DFT results

r2SCAN meta-GGA gives Ni6Si2B (space group P-62m) (remark: has imaginary modes) a lowest phonon frequency ω_min (imaginary shown as negative) of -14 1/cm and a maximum phonon wavenumber of 651 1/cm. r2SCAN meta-GGA predicts that CuPd2F6 (space group P42/mnm) (remark: has imaginary modes) has a lowest phonon frequency ω_min (imaginary shown as negative) of -64 1/cm, a maximum phonon wavenumber of 501 1/cm and a maximum longitudinal phonon frequency at the Gamma point of 501 1/cm. r2SCAN+U predicts that KFeF3 (space group Cmmm) (remark: has imaginary modes) has a lowest phonon frequency ω_min (imaginary shown as negative) of -597 1/cm, a maximum phonon wavenumber of 538 1/cm and a maximum longitudinal phonon frequency at the Gamma point of 538 1/cm. r2SCAN meta-GGA gives Sr2HfTiO6 (space group Fm-3m) (remark: has imaginary modes) a lowest phonon frequency ω_min (imaginary shown as negative) of -132 1/cm and a maximum phonon wavenumber of 861 1/cm. r2SCAN+rVV10 predicts that KGeBr3 (space group P21/m) (remark: has imaginary modes) has a lowest phonon frequency ω_min (imaginary shown as negative) of -27 1/cm, a maximum phonon wavenumber of 243 1/cm and a maximum longitudinal phonon frequency at the Gamma point of 243 1/cm. r2SCAN meta-GGA predicts that Y3Ge4 (space group Cmcm) (remark: has imaginary modes) has a lowest phonon frequency ω_min (imaginary shown as negative) of -48 1/cm and a maximum phonon wavenumber of 222 1/cm. r2SCAN+rVV10 predicts that BaGe2S5 (space group Fd-3m) (remark: has imaginary modes) has a lowest phonon frequency ω_min (imaginary shown as negative) of -27 1/cm and a maximum phonon wavenumber of 467 1/cm. r2SCAN+rVV10 gives Rb2TeI6 (space group Fm-3m) (remark: has imaginary modes) a lowest phonon frequency ω_min (imaginary shown as negative) of -23 1/cm, a maximum phonon wavenumber of 185 1/cm and a maximum longitudinal phonon frequency at the Gamma point of 183 1/cm.